Simulation summary

compound  space group  theory  remark  total spin moment [μB/formula unit]
hexagonal Co1 Mg1  P-6m2, hexagonal  optB86b-vdW  another spin order may be lower  1.21